First-principles data

With r2SCAN+rVV10, we obtain for the sodium silver magnesium bromide NaAgMg2Br6 (space group C2/c) an electric field gradient Vzz at Na of -0.42 ×10²¹ V/m², an EFG asymmetry parameter η at the Na site of 0.16, a Na NQCC (absolute value) of 1.07 MHz, a highest NQR transition frequency for Na of 0.535 MHz, an electric field gradient Vzz at Ag of -0.66 ×10²¹ V/m² and an EFG asymmetry parameter η at the Ag site of 0.45. Calculations on BaCu2GeSe4 (space group P3_121) with r2SCAN+rVV10 yield an enthalpy of formation of -0.8 eV per atom. Calculations on In3Sb5O12 (space group I-43m) with r2SCAN meta-GGA yield an n-type DOS effective mass of 1.2 m_e, an effective DOS Nc (T = 300 K) of 3.3e+19 cm⁻³, a spacing of the two lowest CBs of 0.79 eV, an effective mass (holes) of 4.3 m_e, a density of states effective mass of holes of 10 m_e and an effective density of states in the valence band at 300 K of 8.2e+20 cm⁻³. With r2SCAN meta-GGA, we obtain for Sr2Ca(AsO4)2 (space group R-3m) an energy separation between the two highest valence bands of 0.00 eV. Calculations on the rhodium silver germanide Rh2AgGe (space group P4/mmm) (P4/mmm atomic arrangement with 67% mixed pairs) with HSE06 hybrid DFT yield a density of electronic states g(E) within roughly 0.4 eV on either side of the Fermi level of 0.427 states/eV per atom. With r2SCAN + SOC, we obtain for the yttrium chromium zinc carbide Y2CrZnC (space group P4/mmm) a Zn orbital moment for magnetization along the c axis of -0.002 μB, a Cr orbital magnetic moment (spin quantization axis along a) of -0.020 μB and a Zn orbital magnetic moment (spin quantization axis along a) of -0.001 μB. Calculations on La2Rh2Zn intermetallic (space group C2/c) with isotropic Eliashberg theory in r2SCAN yield an isotropic Eliashberg Tc (r2SCAN, SOC-corrected where applicable) of 1.1 K. Calculations on the potassium actinium plutonium oxide K4Ac3PuO8 (space group R-3m) with r2SCAN+U yield a cell volume per atom of 19 Å3/atom.